Simulation summary

Ca3Zn3Si [C2/m] | r²SCAN | unscreened Drude plasma energy 3.09 eV | lowest principal unscreened plasma frequency 2.07 eV | lowest plasmon frequency 12.14 eV | plasmonic quality factor −ε1/ε2 at 633 nm 0.09 | solar energy absorption of an opaque layer 44 % | luminous transmittance T_lum for a 10 nm thin film 34 %
Ti₂NbIn [Cmcm] | r²SCAN | unscreened Drude plasma energy 2.82 eV | lowest principal unscreened plasma frequency 2.71 eV | lowest plasmon frequency 16.37 eV | solar energy absorption of an opaque layer 42 % | luminous transmittance T_lum for a 10 nm thin film 21 % | hyperbolic window width 0.00 eV
Y₄Ga₁₂Ge [Im3̄m] | r²SCAN | unscreened Drude plasma energy 4.54 eV | lowest plasmon frequency 14.11 eV | plasmonic quality factor −ε1/ε2 at 633 nm 0.58 | solar energy absorption of an opaque layer 28 % | luminous transmittance T_lum for a 10 nm thin film 15 % | avg. Im ε_inter for λ from 800 to 2500 nm 66
ScPdIn5 [P4/mmm] | r²SCAN | unscreened Drude plasma energy 5.40 eV | lowest principal unscreened plasma frequency 3.92 eV | lowest plasmon frequency 11.85 eV | plasmonic quality factor −ε1/ε2 at 633 nm 0.32 | solar energy absorption of an opaque layer 34 % | luminous transmittance T_lum for a 10 nm thin film 17 %
WFe₄Rh [F4̄3m] | r²SCAN | unscreened Drude plasma energy 3.19 eV | lowest plasmon frequency 9.90 eV | plasmonic quality factor −ε1/ε2 at 633 nm 0.02 | solar energy absorption of an opaque layer 37 % | luminous transmittance T_lum for a 10 nm thin film 13 % | avg. Im ε_inter for λ from 800 to 2500 nm 61
YAg₂Al₃ [P6/mmm] | r²SCAN | unscreened Drude plasma energy 4.39 eV | lowest principal unscreened plasma frequency 4.11 eV | lowest plasmon frequency 12.81 eV | solar energy absorption of an opaque layer 42 % | luminous transmittance T_lum for a 10 nm thin film 15 % | hyperbolic window width 0.00 eV
Sr₂PdAu₃Ga₄ [P4̄m2] | r²SCAN | unscreened Drude plasma energy 4.88 eV | lowest principal unscreened plasma frequency 3.43 eV | lowest plasmon frequency 11.99 eV | plasmonic quality factor −ε1/ε2 at 633 nm 0.84 | solar energy absorption of an opaque layer 30 % | luminous transmittance T_lum for a 10 nm thin film 30 %
SrRh₃BAs [Cmcm] | r²SCAN | unscreened Drude plasma energy 2.45 eV | lowest principal unscreened plasma frequency 2.28 eV | lowest plasmon frequency 14.26 eV | solar energy absorption of an opaque layer 49 % | luminous transmittance T_lum for a 10 nm thin film 27 % | hyperbolic window width 0.00 eV
Rh₃AuZn₄ [Pmmm] | r²SCAN | unscreened Drude plasma energy 5.23 eV | lowest principal unscreened plasma frequency 5.03 eV | plasmonic quality factor −ε1/ε2 at 633 nm 0.12 | solar energy absorption of an opaque layer 40 % | luminous transmittance T_lum for a 10 nm thin film 24 % | avg. Im ε_inter for λ from 800 to 2500 nm 26
Ti₃Ta₂Ge₃ [P6₃/mcm] | r²SCAN | unscreened Drude plasma energy 2.57 eV | lowest principal unscreened plasma frequency 1.82 eV | lowest plasmon frequency 19.50 eV | plasmonic quality factor −ε1/ε2 at 633 nm 0.03 | solar energy absorption of an opaque layer 44 % | luminous transmittance T_lum for a 10 nm thin film 24 %
Pd₄CuAg₄ [I4/mmm] | r²SCAN | unscreened Drude plasma energy 6.09 eV | plasmonic quality factor −ε1/ε2 at 633 nm 0.47 | solar energy absorption of an opaque layer 36 % | luminous transmittance T_lum for a 10 nm thin film 30 % | hyperbolic window width 0.00 eV | avg. Im ε_inter for λ from 800 to 2500 nm 20
MoRh₂Ir [Cmcm] | r²SCAN | unscreened Drude plasma energy 5.11 eV | lowest principal unscreened plasma frequency 4.75 eV | lowest plasmon frequency 10.43 eV | solar energy absorption of an opaque layer 33 % | luminous transmittance T_lum for a 10 nm thin film 7 % | hyperbolic window width 0.00 eV
potarite (PdHg) [P4/mmm] | r²SCAN | unscreened Drude plasma energy 6.70 eV | lowest principal unscreened plasma frequency 5.97 eV | plasmonic quality factor −ε1/ε2 at 633 nm 0.19 | solar energy absorption of an opaque layer 37 % | luminous transmittance T_lum for a 10 nm thin film 32 % | hyperbolic window width 0.00 eV
Pd₅Pt₅Cu₂ [C2/m] | r²SCAN | unscreened Drude plasma energy 4.68 eV | lowest principal unscreened plasma frequency 4.08 eV | plasmonic quality factor −ε1/ε2 at 633 nm 0.89 | solar energy absorption of an opaque layer 24 % | luminous transmittance T_lum for a 10 nm thin film 20 % | hyperbolic window width 0.00 eV
Ni₇Sn₂GeAs₂ [I4/mmm] | r²SCAN | unscreened Drude plasma energy 4.10 eV | lowest principal unscreened plasma frequency 1.49 eV | lowest plasmon frequency 17.44 eV | plasmonic quality factor −ε1/ε2 at 633 nm 0.40 | solar energy absorption of an opaque layer 34 % | luminous transmittance T_lum for a 10 nm thin film 21 %
ScBC [P6₃/mmc] | r²SCAN | unscreened Drude plasma energy 4.70 eV | lowest plasmon frequency 21.43 eV | plasmonic quality factor −ε1/ε2 at 633 nm 0.10 | solar energy absorption of an opaque layer 41 % | luminous transmittance T_lum for a 10 nm thin film 26 % | hyperbolic window width 0.00 eV